| Formula | Symmetry | Theory | Volume [Å³/atom] |
|---|---|---|---|
| HfZn2Ge | P4/mmm | r2SCAN | 16 |